DFT results

[r²SCAN+rVV10 with HSE06 band edges] Na2Se (111) [Fm-3m] on top of KMgH3 (100) [Pm-3m]: conduction band offset Ec(film) − Ec(substrate) = -0.40 eV